Calculated properties

formula  symmetry  method  remark  result
Gd2S3-type Y2O3  -  DFT-r2SCAN  -  cell volume 256.0 Å³; number of atoms in the cell 20
Cr3Ni3Pd  P4/mmm  DFT-r2SCAN  -  cell volume 173.5 Å³; number of atoms in the cell 14
In3BSbAs3  Amm2  DFT-HSE06  -  cell volume (16 atoms) 410.1 Å³; volume per atom 25.63 Å³
Ga2NP  P3m1  DFT-PBEsol  -  cell volume (12 atoms) 185.5 Å³
Ga2TiO5  Cmcm  DFT-PBEsol  -  cell volume 355.6 Å³; number of atoms in the cell 32
Ca2CdNSb  P4/mmm  optB86b-vdW  -  cell volume 106.7 Å³; number of atoms in the cell 5; volume per atom 21.33 Å³
RbYS2  R-3m  PET-OMAD-S (machine-learned potential)  -  cell volume (hexagonal axes) 316.6 Å³; number of formula units Z 3
AsS3F  Pc  rev-vdW-DF2  doubtful: it relaxed to a cell whose proportions differ from the given one's by over 8%  cell volume (Z = 2) 230.5 Å³
HgTe  P4_2/mnm  DFT-PBEsol  -  cell volume 291.9 Å³; number of atoms in the cell 8
ZnBeTe2  Pna2_1  r²SCAN+rVV10  -  cell volume 401.3 Å³; number of atoms in the cell 16; volume per atom 25.08 Å³
Lu2VO5  I-4  r²SCAN+U  -  cell volume (80 atoms) 967.2 Å³; volume per atom 12.09 Å³